According to r2SCAN+rVV10 shifted to the HSE06 gap, orthorhombic Tm$_{2}$Te$_{3}$ (Fddd) has a refractive index at long wavelengths of 2.91, an electronic permittivity of 8.47, a refractive index at 589 nm of 3.58, a birefringence at long wavelengths of 0.009, a birefringence at 589 nm of 0.072 and an onset of direct absorption at 1 per μm of 2.08 eV.
According to r2SCAN+rVV10, tetragonal Ca$_{6}$Sb$_{3}$O$_{2}$ (I4/mmm) has a volume of 25 Å³ per atom.
According to r2SCAN, monoclinic Sr$_{3}$Mg$_{2}$Ag$_{4}$ (C2/m) has a field gradient Vzz (Mg) of 1.92 ×10²¹ V/m², a field gradient's asymmetry (Mg) of 0.05, a quadrupole coupling size (Mg) of 9.24 MHz and a highest NQR line (Mg) of 2.77 MHz.
At the r2SCAN+rVV10 level, orthorhombic LaLuSe$_{3}$ (Pnma) shows a density of 6.84 g/cm³, an energy above competing phases of 5 meV/atom and a cohesive energy of 5.61 eV/atom.
According to r2SCAN, monoclinic AgCO$_{3}$ (C2/c) (at 300 K) has a frequency below which heat is carried (50%) of 56 cm-1 and a frequency below which heat is carried (90%) of 143 cm-1.
According to r2SCAN+U, tetragonal Sr$_{2}$MnMoO$_{6}$ (I4/m) has an electron mass (in the ab plane) of 0.82 m_e.
At the AM05 level, triclinic MgPd$_{2}$Al$_{2}$ (P$\bar{1}$) shows a density of states within about 0.4 eV of the Fermi level of 0.361 states/eV per atom.
According to r2SCAN+D3(BJ), monoclinic Be$_{3}$ZnAt$_{8}$ (C2) has a hole mass (harmonic mean over directions) of 0.561 m_e, a highest zone-centre vibration of the computed cell of 435.6 cm⁻¹ and an energy of mixing from BeAt2 and ZnAt2 in the Ibam structure of 4.299 meV/atom.
At the HSE06 level, rhombohedral ordered ZnS$_{0.25}$Te$_{0.75}$ (R3m) shows a calculated band gap of 1.4 eV.
At the r2SCAN + spin-orbit coupling level, MnPdAs (Pnma) shows an orbital moments (spins along b, Pd) of 0.010 μB and an orbital moments (spins along c, Pd) of 0.014 μB.
According to r2SCAN+rVV10, HfW$_{2}$(110)/La$_{2}$TiO$_{5}$(001) (remark: this method failed a lab check: work of separation) has a work of separation of 2.58 J/m².
According to r2SCAN, CsGaSn2F8 (P-1) has an electrons per atom (filled shells, Sn 5s) of 1.6, a band centre from the valence band top (filled shells, Sn 5s) of -3.47 eV, an electrons per atom (filled shells, Sn 5p) of 0.9, a band centre from the valence band top (filled shells, Sn 5p) of -3.56 eV, an electrons per atom (filled shells, F 2p) of 5.6 and a band centre from the valence band top (filled shells, F 2p) of -3.99 eV.